First-principles data

monoclinic cesium potassium vanadium bromide CsK2VBr8 in No. 10 by r²SCAN+rVV10 -> charge-current spin polarization Pj -1 %
orthorhombic Cl5O2Pu2 in No. 65 by r²SCAN+U -> charge-current spin polarization Pj 100 %
monoclinic ordered Na1.5Li0.5USe3 in No. 12 by r²SCAN+rVV10 -> charge-current spin polarization Pj 100 %
K2Cr3As3 in Amm2 by r²SCAN -> charge-current spin polarization Pj -35 %